tetragonal Ni1 Ti2 [I4/mmm, #139] by PBEsol → unit cell volume 84.69 Å³, number of atoms in the cell 6
tetragonal Ba1 Cd2 Pt1 Si1 [I4mm, #107] by r²SCAN-L → conventional cell volume (Z = 2) 240.8 Å³
hexagonal Ag3 Cu2 Y3 [P-62m, #189] by r2SCAN → conventional cell volume 168.5 Å³, number of formula units Z 1
trigonal Al1 As2 Ga1 [P3m1, #156] by r²SCAN+rVV10 → cell volume 271.3 Å³, number of formula units Z 3
3R-tungsten disulfide by rev-vdW-DF2 → unit cell volume (hexagonal axes) 162.1 Å³, number of formula units Z 3
trigonal F6 Ni1 Ti1 [P-31m, #162] by r²SCAN+rVV10 → conventional cell volume 193.3 Å³, number of formula units Z 2
HfTi3N2 [Amm2] by r2SCAN → volume of the unit cell 156.6 Å³, number of formula units Z 2
tetragonal In2 La1 Lu1 O6 [I-42m, #121] by r2SCAN → cell volume 268.2 Å³, number of atoms in the cell 20
HfCu2 [I4/mmm] by PET-OMat-S (machine-learned potential) → volume of the conventional unit cell 90.75 Å³, number of atoms in the cell 6
rhombohedral Ca1 Hf2 Ru4 Ti1 [R-3m, #166] by r2SCAN → unit cell volume (hexagonal axes) 399.1 Å³, number of atoms in the cell 24, volume per atom 16.63 Å³
monoclinic C5 Fe1 O5 [C2/c, #15] by rVV10 → unit cell volume (Z = 4) 666.8 Å³
TaNbV2C3 [R3m] by PBEsol → unit cell volume (hexagonal axes) 229.3 Å³, number of formula units Z 3